Crystal & Symmetry & Functional & Unit cell volume (12 atoms) [Å³] & Volume per atom [Å³] \\
\hline
Cd$_3$S$_2$Se & Immm, no. 71 & r²SCAN & 254.9 & 21.24 \\